Crystal, Symmetry, Method, Result
CaCdRb2Sb2, Ibam, r²SCAN+rVV10, volume of the conventional unit cell (24 atoms) 880.6 Å³
AlCuEu, Amm2, PBE+U, cell volume V 502.6 Å³; number of atoms in the cell 24